Calculated properties

We ran r2SCAN+rVV10 on Rh$_{2}$BaGeP (I4mm, No. 107) and found that its unit cell volume (Z = 2) is 206.0 Å³ and its volume per atom is 20.60 Å³.
When Ba3Pd2Bi3 (Cmcm) is calculated with r2SCAN+rVV10, the cell volume V is 1004 Å³ and the number of atoms in the cell is 32.